| compound | space group | case | theory | result |
|---|---|---|---|---|
| Y2Fe2Ga | Immm | - | PBEsol+SOC | magnetic moment 0.48 μB/atom |
| La₄CoIr | Cmmm, orthorhombic | 193Ir Mössbauer spectrum | DFT-r2SCAN | isomer shift against Ir metal (Ir) 3.76 mm/s |